{"compound": "tetragonal Fe3Be2Si3", "space_group": "P4/mmm", "method": "r2SCAN with spin-orbit coupling", "E_inv (r2SCAN, negative for inverted bands) [eV]": -0.45}